Computed values

Task: estimate the HSE06 + spin-orbit coupling result for free holes in La3AlO6 (Cmc21).
Answer: highest power factor over relaxation time (300 K) 8.6 ×10¹⁰ W/(m K² s), highest power factor over relaxation time (600 K) 12 ×10¹⁰ W/(m K² s) and highest power factor over relaxation time (900 K) 14 ×10¹⁰ W/(m K² s)

Q: What does r2SCAN + spin-orbit coupling give for electrons in the conduction band of Na2GeTeO6 (P-31c)?
A: The highest power factor over relaxation time (300 K) is 2.8 ×10¹⁰ W/(m K² s), the highest power factor over relaxation time (600 K) is 8.2 ×10¹⁰ W/(m K² s) and the highest power factor over relaxation time (900 K) is 14 ×10¹⁰ W/(m K² s).

Q: What does HSE06 + spin-orbit coupling give for free holes in Ba2Lu2O5 (Ima2)?
A: The highest power factor over relaxation time (300 K) is 6.5 ×10¹⁰ W/(m K² s), the highest power factor over relaxation time (600 K) is 17 ×10¹⁰ W/(m K² s) and the highest power factor over relaxation time (900 K) is 27 ×10¹⁰ W/(m K² s).

Q: What does r2SCAN + spin-orbit coupling give for electrons in Ba3P3N7 (P2/c)?
A: The highest power factor over relaxation time (300 K) is 9.2 ×10¹⁰ W/(m K² s), the highest power factor over relaxation time (600 K) is 16 ×10¹⁰ W/(m K² s) and the highest power factor over relaxation time (900 K) is 19 ×10¹⁰ W/(m K² s).

Q: What does r2SCAN + spin-orbit coupling give for free holes in NaYS2 (R-3m)?
A: The highest power factor over relaxation time (with a coefficient of at least 100 microvolt per K, 300 K) is 16 ×10¹⁰ W/(m K² s).

Q: What does r2SCAN + spin-orbit coupling give for electrons in the conduction band of AgMgGaTe3 (Cm) (remark: The undoped crystal's own electrons and holes change the coefficient by 10 μV/K or more up to 10¹⁸ per cm³ at 600 K and up to 10¹⁹ at 900 K, and the second set's often at heavier doping and lower temperature too. Those values hang on the gap, and on giving electrons and holes the same relaxation time. r2SCAN usually makes a gap too narrow. HSE06 gives these bands a gap of 0.97 eV)?
A: The highest power factor over relaxation time (300 K) is 7.3 ×10¹⁰ W/(m K² s), the highest power factor over relaxation time (600 K) is 23 ×10¹⁰ W/(m K² s) and the highest power factor over relaxation time (900 K) is 38 ×10¹⁰ W/(m K² s).

Task: estimate the HSE06 + spin-orbit coupling result for electrons in the conduction band of CaS2O7 (P-1).
Answer: highest power factor over relaxation time (300 K) 3.3 ×10¹⁰ W/(m K² s), highest power factor over relaxation time (600 K) 9.1 ×10¹⁰ W/(m K² s) and highest power factor over relaxation time (900 K) 16 ×10¹⁰ W/(m K² s)

Task: estimate the HSE06 + spin-orbit coupling result for free holes in CrO2F2 (P21/c) (remark: The holes are so heavy that they may hop rather than move in bands, which the calculation assumes).
Answer: highest power factor over relaxation time (300 K) 6.7 ×10¹⁰ W/(m K² s), highest power factor over relaxation time (600 K) 6.1 ×10¹⁰ W/(m K² s) and highest power factor over relaxation time (900 K) 5.4 ×10¹⁰ W/(m K² s)